Calculated properties

| Formula | Symmetry | Case | expt. | Method | Remark | Result |
|---|---|---|---|---|---|---|
| InCoF7 | Pnma, orthorhombic | - | - | PET-MAD, harmonic, on a structure that the potential relaxed and DFT didn't | - | ratio of the lowest phonon gap's upper edge to its lower (1 if there is no gap) by a learned potential 1.06; zero-point energy by a learned potential 58.4 meV per atom; vibrational entropy at 298 K by a learned potential 207.9 J/(mol K) |
| Rh3Pb2Se2 | R-3m | - | density = 10.76 g/cm³ (X-ray density) | r2SCAN | - | energy above hull 0.0 meV/atom; cohesive energy 4.25 eV/atom; states at Fermi level 0.41 per eV per atom; unenhanced Sommerfeld coefficient 6.79 mJ/(mol K²); density 10.42 g/cm³; formation energy with spin-orbit coupling -0.352 eV/atom |
| Ni4N | Pm-3m | - | - | r2SCAN | - | energy above hull 90 meV/atom; states at Fermi level 0.89 per eV per atom; unenhanced Sommerfeld coefficient 10.50 mJ/(mol K²); density 8.16 g/cm³ |
| anti-Th3P4-type Bi3La4 | - | - | - | PBEsol, harmonic | - | ratio of the lowest phonon gap's upper edge to its lower (1 if there is no gap) by PBEsol 1; zero-point energy by PBEsol 15.5 meV per atom; vibrational entropy at 298 K by PBEsol 347.9 J/(mol K) |
| Rb2SiH6 | Fm-3m, cubic | - | - | PET-OMAD-S (machine-learned potential) | doubtful | mean linear thermal expansion coefficient at 300 K 44.23 10⁻⁶/K; mean Grüneisen parameter at 300 K 1.626; heat capacity at constant pressure at 300 K 114.93 J/(mol K); entropy at 298.15 K 148.86 J/(mol K) |
| TiV2N | P4/nmm | (100) surface, 6.0 Å film | - | PBEsol+DMFT | - | electronic heat capacity coefficient γ 15.208 mJ/(mol K²) |
| IrCeGe | Pnma, orthorhombic | - | - | r2SCAN | - | energy above hull 0.0 meV/atom; cohesive energy 5.93 eV/atom; states at Fermi level 1.29 per eV per atom; unenhanced Sommerfeld coefficient 9.15 mJ/(mol K²); density 11.39 g/cm³; formation energy with spin-orbit coupling -0.934 eV/atom |
| PbGeTe2 | R3m | - | - | r2SCAN+rVV10, harmonic, at constant volume | - | harmonic heat capacity at 298 K by r2SCAN 98.4 J/(mol K) |
| InAuTb | P-62m, hexagonal | - | - | r2SCAN | 4f levels left out | energy above hull 0.0 meV/atom; states at Fermi level 0.34 per eV per atom; unenhanced Sommerfeld coefficient 2.43 mJ/(mol K²); density 11.42 g/cm³; formation energy with spin-orbit coupling -0.885 eV/atom |
| Al2BiP | I-42d | - | - | r2SCAN+rVV10 | - | isochoric heat capacity (50 K) 24.4 J/(mol K); isochoric heat capacity (100 K) 47.2 J/(mol K); isochoric heat capacity (200 K) 76.4 J/(mol K); isochoric heat capacity (298 K) 87.6 J/(mol K); isochoric heat capacity (600 K) 96.4 J/(mol K); isochoric heat capacity (1000 K) 98.4 J/(mol K) |
| HfAuNiZn | F-43m | - | - | PBEsol+DMFT | - | electronic heat capacity coefficient γ 6.604 mJ/(mol K²) |
| Pd6ScO8 | Fm-3m | - | - | r2SCAN | - | energy above hull 20 meV/atom; cohesive energy 4.53 eV/atom; states at Fermi level 0.54 per eV per atom; unenhanced Sommerfeld coefficient 18.9 mJ/(mol K²); density 6.34 g/cm³ |